With r2SCAN, we obtain for cementite-type Pd3P a theoretical band gap of 0.00 eV. Experiment gives it a band gap of 0 eV (Fe3C type, oP16, a metal, no gap).

With r2SCAN+U, we obtain for Rb3Zn2MnF9 (P-3m1) a theoretical band gap of 3.63 eV.

With HSE06, we obtain for YMoB4 (Pbam) a theoretical band gap of 0.52 eV. In the lab, it shows a band gap of 0.28 eV (resistivity vs temperature).

Calculations on C10H16B2Cl6P2 (Cmc21) with HSE06 yield a theoretical band gap of 5.16 eV.